First-principles data

| Compound | Symmetry | System | Functional | Remark | Result |
|---|---|---|---|---|---|
| monoclinic Fe<sub>2</sub>Ir<sub>3</sub>V | C2/m, #12 | - | r2SCAN | - | largest site-resolved magnetic moment 3.14 μ_B; spontaneous magnetization 0.43 T; abs((N_↑ − N_↓)/(N_↑ + N_↓)) at E<sub>F</sub> 26 %; lowest energy among non-FM spin configurations, referenced to FM -40 meV per magnetic atom |
| cubic sodium antimony hexafluoride | Fm-3m, #225 | - | PBEsol | doubtful | orientationally averaged effective hole mass (harmonic average) 5.140 m_e |
| cubic HgInTi<sub>6</sub> | Pm-3, #200 | - | r2SCAN | - | theoretical E<sub>gap</sub> 0.00 eV |
| laurionite-type barium chloride hydroxide | - | - | HSE06 | - | theoretical lowest direct bandgap 6.65 eV |
| trigonal Al<sub>3</sub>P<sub>2</sub>Sb | P3m1, #156 | - | PBEsol | - | atomic volume 23.2 Å3/atom |
| monoclinic Al<sub>3</sub>Li<sub>5</sub>O<sub>10</sub>V<sub>2</sub> | C2/m, #12 | element: V | PBEsol+U+V | - | average linear-response Hubbard U 5.71 eV; metal–ligand Hubbard ⟨V⟩ (LR) 0.95 eV; fraction of d character at the top of the valence band in PBEsol+U+V 48 % |
| LuOCl | R-3m | - | r²SCAN+D4 | - | E<sub>exfol</sub> 10.0 meV/Å²; exfoliation energy without dispersion correction 2.2 meV/Å² |
| monoclinic NiOsSb<sub>4</sub> | P2/m, #10 | temperature: 300 | Boltzmann equation in PET-OMat, on a structure that the potential relaxed and DFT didn't | - | mean LTC at 300 K (phonon Boltzmann equation, machine-learned force field) 5.82 W/m-K; phonon thermal conductivity in the direction of highest conductivity at 300 K from Boltzmann transport calculations with an ML potential 7.22 W/m-K; lattice thermal conductivity along the least conductive direction at 300 K (BTE, machine-learned potential) 3.62 W/m-K; MLIP-based Boltzmann-transport lattice thermal conductivity anisotropy (highest/lowest direction) at 300 K 2.00; average isotopically pure lattice thermal conductivity at 300 K (BTE, machine-learning potential) 5.87 W/m-K; mean relative phonon linewidth at 300 K (BTE, machine-learning potential) 1.4 % |
| monoclinic FeLiSe<sub>2</sub> | Pc, #7 | - | r2SCAN | - | formation energy from the elements -0.66 eV atom⁻¹ |
| hexagonal 4H-SiC with Ga at a doping level of 10^18.45 cm⁻³ (growth conditions: 1400 °C, anion share 1) | - | - | VASP (PBEsol with hybrid band edges) | in holes, at the solubility limit | doping limit in cm⁻³ (log10) 14.92 |
| tetragonal GeHg<sub>2</sub>Te<sub>4</sub> | I-4, #82 | - | r2SCAN | - | optical dielectric constant 13.25 |
| hexagonal AsCdK | P6<sub>3</sub>/mmc, #194 | - | G0W0 from r²SCAN (with r²SCAN's spin-orbit coupling added) | - | theoretical smallest direct gap from G0W0 with spin-orbit coupling 0.37 eV; theoretical minimum direct gap minus fundamental gap from G0W0 with spin-orbit coupling 0.00 eV |